formula; symmetry; method; remark; result
WReS3Se; P3m1; rVV10; -; conventional cell volume (6 atoms) 114.0 Å³
AgGa3As2Se2; P-4m2; r²SCAN+rVV10; -; conventional cell volume (8 atoms) 188.2 Å³
La4InSbS9; P4_12_12; PBE+D3; -; conventional cell volume (120 atoms) 2924 Å³
Nb2VW; P4/mmm; HSE12s; -; "conventional cell volume 64.40 Å³; number of formula units Z 1"
KSnGaF6; P312; PET-MAD-S 1.6 (machine-learned potential); -; conventional cell volume (Z = 1) 142.8 Å³
NaSr3Sb2H; Immm; SevenNet-0 (machine-learned potential); -; conventional cell volume (14 atoms) 419.2 Å³
KIr4O8; I4/m; DFT (PBE); -; "conventional cell volume (Z = 2) 326.5 Å³; volume per atom 12.56 Å³"
PbCd2Sn2S5; I4/mmm; r²SCAN+rVV10; -; "conventional cell volume 460.5 Å³; number of atoms in the cell 20; volume per atom 23.02 Å³"
RbPb2PBr2; P-6m2; r2SCAN meta-GGA; -; conventional cell volume (6 atoms) 195.9 Å³
ThRhAs; P63/mmc; r2SCAN meta-GGA; -; conventional cell volume (12 atoms) 250.3 Å³
TiTa2WS8; P2/m; r²SCAN+D3(BJ); -; "conventional cell volume 226.8 Å³; number of formula units Z 1; volume per atom 18.90 Å³"
Rb2Au2ZnAs2; C2/m; r2SCAN meta-GGA; -; "conventional cell volume (Z = 2) 482.2 Å³; volume per atom 34.44 Å³"
CoSb6Te2; P-62m; rVV10; -; "conventional cell volume 256.9 Å³; number of formula units Z 1"
fct PtFe; -; DFT (PBEsol); not the ground state; "conventional cell volume 26.83 Å³; number of atoms in the cell 2"
Ba(IO3)2·H2O; C2/c; rVV10; -; "conventional cell volume 721.0 Å³; number of atoms in the cell 48"
Sn4Cd2Te3S3; Amm2; PET-OMat-S (machine-learned potential); -; "conventional cell volume 670.4 Å³; number of formula units Z 2"
Ge2Bi2Te5; Cm; MACE-MPA-0 (machine-learned potential); -; conventional cell volume (18 atoms) 607.3 Å³
Sn4Se5S3; P1; PET-MAD-S 1.6 (machine-learned potential); -; "conventional cell volume 363.9 Å³; number of atoms in the cell 12"
cubic antiperovskite lithium oxide bromide; -; DFT (PBEsol); -; "conventional cell volume 61.06 Å³; number of formula units Z 1"
BaIrRhSi2; I-4m2; r2SCAN meta-GGA; -; "conventional cell volume 205.9 Å³; number of formula units Z 2; volume per atom 20.59 Å³"
Ba(SeH)2; P-1; r²SCAN+rVV10; -; "conventional cell volume (10 atoms) 255.4 Å³; volume per atom 25.54 Å³"
CsAuTe; Cmcm; r²SCAN+rVV10; -; "conventional cell volume 489.4 Å³; number of formula units Z 4"
NbWGe2Si2; P4mm; revTPSS; -; "conventional cell volume 87.81 Å³; number of formula units Z 1"
Mg2Cu3Si; R-3m; DFT (PBEsol); -; conventional cell volume (hexagonal axes, Z = 3) 249.6 Å³
TlBiS4; P4/nbm; r²SCAN+rVV10; -; "conventional cell volume 289.0 Å³; number of atoms in the cell 12; volume per atom 24.08 Å³"
FrCdI3; C2/m; HSE06 hybrid DFT; -; "conventional cell volume 1041 Å³; number of formula units Z 4"
Ba2SmInSe5; Cmc2_1; HSEsol; -; conventional cell volume (36 atoms) 1062 Å³
LiHgBiF6; P3; DFT (PBEsol); -; "conventional cell volume 110.1 Å³; number of atoms in the cell 9; volume per atom 12.23 Å³"
RbSnI2Br; P2_1/m; r²SCAN+rVV10; -; "conventional cell volume 426.0 Å³; number of formula units Z 2; volume per atom 42.60 Å³"
Cd4Cu4As3P; I4mm; vdW-DF3-opt2; -; "conventional cell volume 424.5 Å³; number of formula units Z 2"
HgCd5O6; C2/m; HSE06 hybrid DFT; -; "conventional cell volume 317.5 Å³; number of atoms in the cell 24"
PtCuAsO; P4/nmm; PET-OMAD-S (machine-learned potential); -; "conventional cell volume 133.5 Å³; number of formula units Z 2"